Calculations on the 4H-SiC/a-Al₀.₆Si₀.₄O₀.₃₈N₀.₈₈ interface with dielectric-dependent PBE0 (remark: a learned potential made the glass) yield a calculated electronic band gap of the insulating layer of 4.968 eV.
With dielectric-dependent PBE0, we obtain for the InP/a-Tm₀.₈Nb₀.₂O₁.₇ interface (remark: a learned potential made the glass; this method failed its lab check; 4f levels left out) a calculated electronic band gap of the insulating layer of 5.314 eV.
With dielectric-dependent PBE0, we obtain for the InGaAs₂/a-Mg₀.₆Hf₀.₄O₁.₄ interface (remark: a learned potential made the glass; this method failed its lab check) a calculated electronic band gap of the insulating layer of 6.213 eV.
Calculations on amorphous Al0.6Si0.4O1.7 on 4H-SiC with dielectric-dependent PBE0 (remark: a learned potential made the glass) yield a calculated electronic band gap of the insulating layer of 8.139 eV.
Calculations on the GaN/a-Hf₀.₉Zn₀.₁O₁.₃₈N₀.₃₅ interface with dielectric-dependent PBE0 (remark: a learned potential made the glass) yield a calculated electronic band gap of the insulating layer of 4.707 eV.
With dielectric-dependent PBE0, we obtain for amorphous Al0.6Ta0.4O1.38N0.35 on GaN (remark: a learned potential made the glass) a calculated electronic band gap of the insulating layer of 4.831 eV.